Calculated properties

Formula  Symmetry  System  Functional  Remark  Result
Bi₆Mo₂TeO₁₈  No. 7  -  HSE06  -  calculated band gap 3.1 eV
Zn0.75Mg0.25Se/ZnS0.375Se0.375Te0.25 on GaAs(001)  -  -  HSE06 with spin–orbit coupling  -  conduction band offset (ZnS₀.₃₇₅Se₀.₃₇₅Te₀.₂₅ relative to Zn₀.₇₅Mg₀.₂₅Se) 0.047 eV; valence band offset (Zn₀.₇₅Mg₀.₂₅Se relative to ZnS₀.₃₇₅Se₀.₃₇₅Te₀.₂₅) -0.481 eV; calculated Eg(Zn₀.₇₅Mg₀.₂₅Se) 2.543 eV; calculated Eg(ZnS₀.₃₇₅Se₀.₃₇₅Te₀.₂₅) 2.109 eV
Sc2SnTe4  C2/m  holes  r2SCAN with spin–orbit coupling  The undoped crystal's own electrons and holes change the coefficient by 10 μV/K or more up to 10¹⁹ per cm³ at 300 K, up to 10²⁰ at 600 K and up to 10²⁰ at 900 K, and the second set's often at heavier doping and lower temperature too. Those values, of which some even have their sign reversed, hang on the gap, and on giving electrons and holes the same relaxation time. r2SCAN usually makes a gap too narrow. HSE06 gives these bands a gap of 0.27 eV  Seebeck coefficient α for a doping density of 1e+18/cm³ at 600 K -58 uV/K; Seebeck coefficient α for a doping density of 1e+19/cm³ at 600 K -28 uV/K; Seebeck coefficient α for a doping density of 1e+20/cm³ at 600 K 111 uV/K
Ca3Pt2Sn4  C2/m  -  r²SCAN  -  σ_abs/V for a small spherical nanoparticle in water at λ = 400–700 nm 16 μm²/μm³; σ_abs/V for a small spherical nanoparticle in water at λ = 700–1350 nm 6.2 μm²/μm³
PbMg(SO₄)₂  No. 12  -  r²SCAN  -  mean Bader atomic volume of lead 21.8 Å³; mean Bader atomic volume of magnesium 4.6 Å³; mean Bader atomic volume of sulfur 3.5 Å³; mean Bader atomic volume of oxygen 15.5 Å³
Ti2WB6  P6/mmm  -  r²SCAN  -  unscreened Drude plasma energy 6.34 eV; lowest plasmon energy ħω_pl 23.95 eV; LSPR quality factor −ε′/ε″ (λ = 633 nm) 0.45; solar absorptance αs (opaque) 34 %; daylight transmittance of a 10 nm film 28 %; energy width ΔE of the hyperbolic window 0.00 eV
K3YF6  P21/c  holes  HSE06 with spin–orbit coupling  The holes are so heavy that they may hop rather than move in bands, which the calculation assumes  Seebeck coefficient α for a doping density of 1e+18/cm³ at 300 K 809 uV/K; Seebeck coefficient α for a doping density of 1e+19/cm³ at 300 K 611 uV/K; Seebeck coefficient α for a doping density of 1e+20/cm³ at 300 K 412 uV/K; Seebeck coefficient α for a doping density of 1e+21/cm³ at 300 K 211 uV/K
In2Ga2AlP5  I-4m2  -  SCAN+rVV10  -  mean atomic volume 22 Å³/atom